Calculations on triclinic AgI2Br4 (P1) with r2SCAN+rVV10 yield a conventional cell volume of 225.7 Å³ and a number of atoms in the cell of 7.

With PBEsol, we obtain for B2 HfRu (Pm-3m) a conventional cell volume of 32.85 Å³ and a number of formula units Z of 1.

Calculations on monoclinic Co4Ag4CuRu3 (Cm) with r2SCAN yield a conventional cell volume of 339.0 Å³, a number of formula units Z of 2 and a volume per atom of 14.12 Å³.

Calculations on orthorhombic Pb3SnTe4 (Cmmm) with GFN1-xTB (tight binding) yield a conventional cell volume of 461.2 Å³ and a number of atoms in the cell of 16.